Simulation summary

PET-OMat-S (machine-learned potential) predicts that hcp Rh has a cell volume of 28.26 Å³ and a number of atoms in the cell of 2.
DFT (r2SCAN) predicts that Pt4AlGe3 in Pm, monoclinic has a volume of the unit cell of 129.1 Å³, a number of atoms in the cell of 8 and a volume per atom of 16.14 Å³.
r2SCAN+rVV10 predicts that spinel Li2MnCl4 has a cell volume V of 1127 Å³ and a number of atoms in the cell of 56.
DFT (r2SCAN) gives CuHfVO5 in P-1, triclinic a cell volume V of 679.0 Å³ and a number of formula units Z of 8.
vdW-DF3-opt1 gives RbAlAsH in P63mc a volume of the unit cell (Z = 2) of 182.6 Å³.
DFT (r2SCAN) gives MgAg5Al2 in I4/mmm a unit-cell volume (Z = 2) of 268.0 Å³.
DFT (PBE) predicts that Ga2Al3P3As2 in Imm2, orthorhombic has a volume of the conventional unit cell (20 atoms) of 438.1 Å³ and a volume per atom of 21.91 Å³.
SevenNet-0 (machine-learned potential) gives LiTi2IO6 in R3, rhombohedral a unit-cell volume (hexagonal axes) of 340.9 Å³, a number of formula units Z of 3 and a volume per atom of 11.36 Å³.
BEEF-vdW gives Zr2TeSe in Amm2, orthorhombic a volume of the conventional unit cell of 535.8 Å³ and a number of formula units Z of 6.
DFT (r2SCAN) gives Bi2MgTe4 in R-3m, rhombohedral a unit cell volume (hexagonal axes, Z = 3) of 708.8 Å³.
DFT (r2SCAN) gives FeCo4Ga3 in P4/mmm, tetragonal a unit cell volume (8 atoms) of 93.12 Å³.
MACE-MPA-0 (machine-learned potential) predicts that Rb4HI3 in Cmmm, orthorhombic has a unit cell volume (16 atoms) of 720.3 Å³.
PBE+U gives K2FeGe3Se8 in P21 a unit cell volume (Z = 4) of 1752 Å³.
HSE06+D3 predicts that kesterite Cu2ZnSiSe4 has a unit cell volume (Z = 2) of 328.6 Å³.
HISS gives Al3N2As in I-4m2, tetragonal a cell volume V of 161.3 Å³, a number of atoms in the cell of 12 and a volume per atom of 13.44 Å³.
DFT (r2SCAN) gives Y3Pd20Ge6 in Fm-3m a unit cell volume of 1908 Å³ and a number of atoms in the cell of 116.